First-principles data

| Compound | Symmetry | Theory | Result |
|---|---|---|---|
| Pb4GeSn3 | Amm2 | DFT-LDA | conventional cell volume 537.4 Å³; number of atoms in the cell 16; volume per atom 33.59 Å³ |
| TiMn2 intermetallic | Fd-3m, No. 227 | DFT (PBE) | unit cell volume 305.0 Å³; number of formula units Z 8 |
| VIr5 intermetallic | Cmmm, No. 65 | DFT (r2SCAN) | conventional cell volume (Z = 2) 168.4 Å³ |
| CaGd2Zn6 intermetallic | P6/mmm, No. 191 | DFT (PBEsol) | cell volume V 180.0 Å³; number of formula units Z 1; volume per atom 20.00 Å³ |
| zirconium cobalt platinum germanide (Zr4CoPt3Ge4) | Pm, No. 6 | DFT (r2SCAN) | unit-cell volume 200.3 Å³; number of atoms in the cell 12 |
| scandium gallium titanium oxide (Sc2GaTiO5) | Cm, No. 8 | r²SCAN+U | unit cell volume 989.3 Å³; number of atoms in the cell 72 |
| potassium ytterbium hydride (KYbH3) | Pnma, No. 62 | DFT (PBE) | conventional cell volume (Z = 4) 350.6 Å³ |
| Nb2VW | Fm-3m | DFT (r2SCAN) | unit cell volume 265.3 Å³; number of formula units Z 4 |